Calculated properties

Al2AuNaSe4 in No. 82 / N12 / unit cell volume 397.7 Å³ / number of atoms in the cell 16
GeHg2O4 in No. 70 / PBE+D3(BJ) / unit cell volume (56 atoms) 853.5 Å³
Pt2BiSb in P-6m2 / r²SCAN+rVV10 / unit cell volume (Z = 1) 86.80 Å³
As2Rh3Y in No. 12 / DFT-r2SCAN / unit cell volume (Z = 6) 600.5 Å³
Mg2Si2Th in No. 123 / DFT-r2SCAN / unit cell volume 103.5 Å³ / number of formula units Z 1
Ga2NP in P3m1 / PET-OMAD-S (machine-learned potential) / unit cell volume 61.97 Å³ / number of formula units Z 1
GaAlPSb in Pmc21 / DFT-r2SCAN / unit cell volume 195.8 Å³ / number of formula units Z 2
iron platinum in No. 166 / DFT-PBEsol / unit cell volume (hexagonal axes, Z = 3) 80.98 Å³
Ge6Mn6Nd in No. 191 / DFT-r2SCAN / unit cell volume (13 atoms) 194.1 Å³
Bi4Ho4Ni3 in No. 215 / DFT-PBE / unit cell volume (11 atoms) 266.9 Å³
CsInO2 in No. 166 / MACE-MPA-0 (machine-learned potential) / unit cell volume (hexagonal axes) 212.8 Å³ / number of formula units Z 3
GeZr2 in No. 129 / DFT-PBEsol / unit cell volume (Z = 2) 117.2 Å³
tin(IV) oxide in No. 152 / PET-MAD-S 1.6 (machine-learned potential) / unit cell volume (9 atoms) 150.7 Å³
lanthanum diselenide in No. 12 / HSE12 / unit cell volume (12 atoms) 355.0 Å³
GePd2SiTi2 in No. 160 / B3LYP / unit cell volume (hexagonal axes) 626.4 Å³ / number of formula units Z 6
S3SeTe2Ti3 in No. 157 / vdW-DF3-opt1 / unit cell volume 196.1 Å³ / number of atoms in the cell 9
Cu3Mn2O4F2 in C2/m / DFT-r2SCAN / unit cell volume 250.8 Å³ / number of atoms in the cell 22
Cu7In4Ni in No. 164 / DFT-PBEsol / unit cell volume (Z = 1) 172.2 Å³
Li2NbBiSe6 in R-3 / PET-OMAD-S (machine-learned potential) / unit cell volume (hexagonal axes, Z = 3) 661.0 Å³ / volume per atom 22.03 Å³
ordered Cd0.5Zn0.5Se0.5S0.5 in No. 25 / DFT-HSE06 / unit cell volume 96.84 Å³ / number of atoms in the cell 4 / volume per atom 24.21 Å³
BeGeLi2S4 in No. 82 / DFT-r2SCAN / unit cell volume 293.9 Å³ / number of formula units Z 2 / volume per atom 18.37 Å³
Ge2SeTe in No. 160 / r²SCAN+D4 / unit cell volume (hexagonal axes) 317.0 Å³ / number of formula units Z 3 / volume per atom 26.42 Å³
As2GeHf in No. 129 / r²SCAN+rVV10 / unit cell volume (8 atoms) 156.2 Å³
Hf2N7Sc6 in No. 212 / DFT-r2SCAN / unit cell volume (Z = 4) 735.6 Å³ / volume per atom 12.26 Å³
Mo3Ni in No. 221 / EAM (force field) / unit cell volume 63.26 Å³ / number of formula units Z 1 / volume per atom 15.82 Å³
trifluorosulfonium tetrafluoroborate in No. 36 / r²SCAN+rVV10 / unit cell volume 530.3 Å³ / number of formula units Z 4 / volume per atom 14.73 Å³
InSnY in No. 156 / DFT-r2SCAN / unit cell volume (Z = 1) 82.36 Å³ / volume per atom 27.45 Å³
O4ReW in No. 13 / DFT-r2SCAN / unit cell volume (Z = 2) 127.4 Å³
Pd5Ni in P-62m / DFT-r2SCAN / unit cell volume 86.70 Å³ / number of atoms in the cell 6
Al6CoNi3Ti2 in No. 107 / DFT-r2SCAN / unit cell volume 313.8 Å³ / number of atoms in the cell 24
Zr3Pd12In in P4/mmm / DFT-r2SCAN / unit cell volume 255.7 Å³ / number of atoms in the cell 16
CaCrO4 in I41/amd / PET-OMAD-S (machine-learned potential) / unit cell volume 323.4 Å³ / number of atoms in the cell 24